DFT results

* SrPb2Te3 (No. 164): GGA-PBEsol unit-cell volume 206.4 Å³, number of atoms in the cell 6, volume per atom 34.40 Å³
* Mn3InAl5 (No. 129): r²SCAN unit-cell volume (Z = 2) 281.0 Å³, volume per atom 15.61 Å³
* B1 lanthanum monoarsenide: LAK unit-cell volume 247.5 Å³, number of formula units Z 4, volume per atom 30.93 Å³
* Ca2Pd2TeSeO12 (No. 5): r2SCAN+rVV10 unit-cell volume (36 atoms) 444.8 Å³
* Li2MnO2F (No. 9): GGA-PBEsol unit-cell volume 209.5 Å³, number of atoms in the cell 24
* GaCl (C2/m): HSE06+D3 unit-cell volume (Z = 4) 212.5 Å³
* Ta2MoC3 (No. 12): GGA-PBEsol unit-cell volume 256.8 Å³, number of atoms in the cell 24, volume per atom 10.70 Å³
* SbNO (Cc): N12 unit-cell volume 250.6 Å³, number of atoms in the cell 12
* ZrAg5 (No. 12): MACE-MPA-0 (machine-learned potential) unit-cell volume 223.8 Å³, number of atoms in the cell 12, volume per atom 18.65 Å³
* BaCu2Al (No. 166): GGA-PBEsol unit-cell volume (hexagonal axes, Z = 3) 266.7 Å³, volume per atom 22.23 Å³
* CuAg (No. 164): optPBE-vdW unit-cell volume (Z = 2) 61.41 Å³
* SrCaPb (No. 216): r²SCAN unit-cell volume 479.5 Å³, number of atoms in the cell 12, volume per atom 39.96 Å³
* SrLaTi2O6 (No. 121): r²SCAN unit-cell volume 240.9 Å³, number of formula units Z 2
* NiV2Cl6 (No. 12): r2SCAN+U unit-cell volume (72 atoms) 1610 Å³, volume per atom 22.36 Å³
* Cu3Au-type PtCu3: PW91 unit-cell volume 51.49 Å³, number of atoms in the cell 4
* ZrNF (F-43m): revPBE unit-cell volume (12 atoms) 143.8 Å³
* In2Se (diindium selenide) (No. 12): HSEsol (remark: doubtful: this method may have relaxed the cell to another structure than the given one) unit-cell volume 322.6 Å³, number of atoms in the cell 12, volume per atom 26.88 Å³
* Sc3IrRhSn (No. 139): GAM unit-cell volume (Z = 4) 457.2 Å³, volume per atom 19.05 Å³
* Sn3Mg3S5Te (P3m1): GGA-PBEsol unit-cell volume 332.1 Å³, number of atoms in the cell 12
* VCuGa2 (No. 123): N12 unit-cell volume 53.12 Å³, number of formula units Z 1, volume per atom 13.28 Å³
* hexagonal InGaO3 (P63/mmc): GGA-PBEsol unit-cell volume (10 atoms) 115.8 Å³
* Na3BrI2 (No. 71): HSE unit-cell volume 381.2 Å³, number of formula units Z 2, volume per atom 31.76 Å³
* CaGaO(BO3) (No. 37): r²SCAN unit-cell volume (56 atoms) 752.1 Å³
* KSr2YSe4 (Cmmm): r2SCAN+rVV10 unit-cell volume (16 atoms) 471.4 Å³, volume per atom 29.46 Å³
* Al3PAs2 (Imm2): RPBE unit-cell volume 279.5 Å³, number of atoms in the cell 12
* Li2Cu3Al (P-3m1): r²SCAN unit-cell volume 74.10 Å³, number of formula units Z 1
* LiY5S8 (I-4): r²SCAN unit-cell volume (28 atoms) 574.6 Å³
* In2AlSb3 (No. 139): MACE-MPA-0 (machine-learned potential) unit-cell volume (12 atoms) 325.4 Å³, volume per atom 27.11 Å³
* C10H2CuF12O4 (P-1): r2SCAN+D3(BJ) (remark: doubtful: two programs disagree under rVV10) unit-cell volume 336.2 Å³, number of formula units Z 1, volume per atom 11.59 Å³
* BaTiS3 (Pm-3m): DFT-LDA unit-cell volume (Z = 1) 105.0 Å³
* Y3GeTe2 (No. 164): GGA-PBEsol unit-cell volume (6 atoms) 162.5 Å³
* V12RuSi3 (Pmmm): r²SCAN unit-cell volume (Z = 1) 206.6 Å³, volume per atom 12.91 Å³